Calculated properties

Crystal; Symmetry; Method; Result
trigonal BeCdHgS₃; P3m1; PET-OMat-S (machine-learned potential); "Voigt–Reuss–Hill shear modulus 17.97 GPa; Young's modulus E in the Hill approximation 48.86 GPa; elastic stiffness constant C11 71.34 GPa; elastic stiffness constant C12 46.35 GPa; elastic stiffness constant C13 43.06 GPa; elastic stiffness constant C33 128.9 GPa"
KBiSTe; R3m; DFT (LDA); "Voigt–Reuss–Hill shear modulus 20.86 GPa; Young's modulus E in the Hill approximation 52.90 GPa; elastic stiffness constant C11 71.84 GPa; elastic stiffness constant C12 22.35 GPa; elastic stiffness constant C13 25.49 GPa"
rhombohedral BeHgCd₂S₄; R3m; SevenNet-l3i5 (machine-learned potential); "Voigt–Reuss–Hill shear modulus 7.25 GPa; Young's modulus E in the Hill approximation 20.86 GPa; elastic stiffness constant C11 59.55 GPa; elastic stiffness constant C12 55.73 GPa; elastic stiffness constant C13 42.23 GPa; elastic stiffness constant C33 116.7 GPa"
tetragonal Ta₄Mo; I4/m; PET-OMAD-S (machine-learned potential); "Voigt–Reuss–Hill shear modulus 51.87 GPa; Young's modulus E in the Hill approximation 142.7 GPa; elastic stiffness constant C11 255.9 GPa; elastic stiffness constant C12 163.3 GPa; elastic stiffness constant C13 149.7 GPa; elastic stiffness constant C33 275.9 GPa"